Compound & Space group & Functional & Result \\
\hline
Sm2(CN2)3 & C2/m & r2SCAN & average Bader volume of Sm 16.2 Å³; average Bader volume of C 6.1 Å³; average Bader volume of N 16.4 Å³ \\
Ra$_3$V$_2$Se$_8$ & #166 & r²SCAN+rVV10 & average Bader volume of Ra 31.6 Å³; average Bader volume of V 10.6 Å³; average Bader volume of Se 35.2 Å³ \\
C$_{18}$H$_{10}$S$_2$ & #14 & r²SCAN+rVV10 & average Bader volume of C 10.7 Å³; average Bader volume of H 6.4 Å³; average Bader volume of S 24.9 Å³ \\
GeO$_2$ & #20 & r2SCAN & average Bader volume of Ge 7.8 Å³; average Bader volume of O 18.9 Å³ \\
Ba$_2$Pt$_4$Ge$_3$Bi & #115 & r2SCAN & average Bader volume of Ba 24.0 Å³; average Bader volume of Pt 24.7 Å³; average Bader volume of Ge 17.4 Å³; average Bader volume of Bi 23.1 Å³ \\
Pd$_2$RhS$_4$ & #74 & r2SCAN & average Bader volume of Pd 17.1 Å³; average Bader volume of Rh 13.8 Å³; average Bader volume of S 19.0 Å³ \\
BaSrMg$_2$ & #123 & r2SCAN & average Bader volume of Ba 36.4 Å³; average Bader volume of Sr 26.0 Å³; average Bader volume of Mg 47.5 Å³ \\
HgV2(P2O7)2 & P-1 & r²SCAN+U & average Bader volume of Hg 22.4 Å³; average Bader volume of V 7.9 Å³; average Bader volume of P 2.8 Å³; average Bader volume of O 15.1 Å³ \\
Ca$_3$HfNb$_3$N$_8$ & #166 & r2SCAN & average Bader volume of Ca 11.8 Å³; average Bader volume of Hf 10.1 Å³; average Bader volume of Nb 10.3 Å³; average Bader volume of N 14.7 Å³ \\
Ag6GeO4(SeO4) & I41/amd & r2SCAN & average Bader volume of Ag 18.3 Å³; average Bader volume of Ge 7.5 Å³; average Bader volume of Se 8.1 Å³; average Bader volume of O 13.0 Å³ \\
CrAu$_4$ & #87 & r2SCAN & average Bader volume of Cr 11.2 Å³; average Bader volume of Au 18.5 Å³ \\
HfPt & #62 & r2SCAN & average Bader volume of Hf 13.2 Å³; average Bader volume of Pt 24.1 Å³ \\
Ti$_2$Rh$_5$Au & #55 & r2SCAN & average Bader volume of Ti 9.0 Å³; average Bader volume of Rh 15.7 Å³; average Bader volume of Au 18.1 Å³ \\
Na$_3$CdIn$_3$Cl$_8$ & #166 & r²SCAN+rVV10 & average Bader volume of Na 9.1 Å³; average Bader volume of Cd 15.9 Å³; average Bader volume of In 30.2 Å³; average Bader volume of Cl 32.5 Å³ \\
Cs$_2$AgRhBr$_6$ & #225 & r²SCAN+rVV10 & average Bader volume of Cs 35.6 Å³; average Bader volume of Ag 18.5 Å³; average Bader volume of Rh 14.9 Å³; average Bader volume of Br 32.2 Å³ \\
Cu$_2$ZnMnTe$_4$ & #121 & r²SCAN+rVV10 & average Bader volume of Cu 16.5 Å³; average Bader volume of Zn 16.8 Å³; average Bader volume of Mn 16.2 Å³; average Bader volume of Te 37.0 Å³ \\
V$_5$Mn$_3$ & #123 & r2SCAN & average Bader volume of V 11.5 Å³; average Bader volume of Mn 14.4 Å³ \\
Ca$_2$Ni$_3$RuGe$_4$ & #115 & r2SCAN & average Bader volume of Ca 12.9 Å³; average Bader volume of Ni 15.3 Å³; average Bader volume of Ru 19.6 Å³; average Bader volume of Ge 18.2 Å³ \\
MnSbSe$_2$Cl & #12 & r²SCAN+rVV10 & average Bader volume of Mn 12.1 Å³; average Bader volume of Sb 24.1 Å³; average Bader volume of Se 28.2 Å³; average Bader volume of Cl 30.4 Å³ \\
C$_{21}$H$_{15}$NS$_2$ & #2 & r²SCAN+rVV10 & average Bader volume of C 11.1 Å³; average Bader volume of H 6.7 Å³; average Bader volume of N 16.0 Å³; average Bader volume of S 23.3 Å³ \\
Ba$_2$P$_7$I & #11 & r²SCAN+rVV10 & average Bader volume of Ba 27.4 Å³; average Bader volume of P 24.0 Å³; average Bader volume of I 42.7 Å³ \\
La$_6$Ge$_2$PTe$_3$ & #12 & r²SCAN+rVV10 & average Bader volume of La 24.0 Å³; average Bader volume of Ge 37.3 Å³; average Bader volume of P 34.5 Å³; average Bader volume of Te 42.9 Å³ \\
K2ZrF6 & Cmcm & r2SCAN & average Bader volume of K 18.2 Å³; average Bader volume of Zr 9.3 Å³; average Bader volume of F 14.0 Å³ \\
Mg5InGa & P4/mmm & r2SCAN & average Bader volume of Mg 11.9 Å³; average Bader volume of In 48.6 Å³; average Bader volume of Ga 48.8 Å³ \\
NbI2Br2Cl & P-1 & r²SCAN+rVV10 & average Bader volume of Nb 12.9 Å³; average Bader volume of I 42.8 Å³; average Bader volume of Br 35.5 Å³; average Bader volume of Cl 30.5 Å³ \\
Fr2SbF8 & C2/m & r2SCAN & average Bader volume of Fr 41.4 Å³; average Bader volume of Sb 8.2 Å³; average Bader volume of F 17.5 Å³ \\
Nb$_3$VTe$_6$ & #182 & r²SCAN+rVV10 & average Bader volume of Nb 16.3 Å³; average Bader volume of V 11.9 Å³; average Bader volume of Te 31.0 Å³ \\
K$_8$Bi$_2$Te & #71 & r²SCAN+rVV10 & average Bader volume of K 26.2 Å³; average Bader volume of Bi 79.0 Å³; average Bader volume of Te 74.1 Å³ \\
C7H6ClNO3S & P21/c & r²SCAN+rVV10 & average Bader volume of C 10.6 Å³; average Bader volume of H 5.6 Å³; average Bader volume of O 15.8 Å³; average Bader volume of N 6.5 Å³; average Bader volume of S 15.2 Å³; average Bader volume of Cl 30.7 Å³ \\
Co$_2$TiGe & #194 & r2SCAN & average Bader volume of Co 13.3 Å³; average Bader volume of Ti 9.8 Å³; average Bader volume of Ge 15.7 Å³ \\
Pt$_2$TlSn & #59 & r2SCAN & average Bader volume of Pt 22.2 Å³; average Bader volume of Tl 22.0 Å³; average Bader volume of Sn 17.7 Å³ \\
Sc$_5$TiC$_4$ & #12 & r2SCAN & average Bader volume of Sc 12.8 Å³; average Bader volume of Ti 8.8 Å³; average Bader volume of C 17.3 Å³ \\